1. Pt2Ga in P6_3/mmc: DFT-HSE06 E_f -0.68 eV/atom